DFT results

CrAu4 in I4/m
functional: DFT-PBEsol
current-weighted carrier mean free path ℓ (300 K): 23 nm
current spin polarisation magnitude abs(P): 0.0 %

C15 EuRh2
functional: DFT-PBEsol
current-weighted carrier mean free path ℓ (300 K): 6.4 nm
conductivity spin polarization (σ_maj − σ_min)/(σ_maj + σ_min): -53 %

LaMnSi in P4/nmm
functional: DFT-PBEsol
current-weighted carrier mean free path ℓ (300 K): 2.5 nm
current spin polarisation magnitude abs(P): 0.0 %

PuIr2 in Fd-3m
functional: DFT-PBEsol
current-weighted carrier mean free path ℓ (300 K): 1.1 nm
current spin polarisation magnitude abs(P): 0.0 %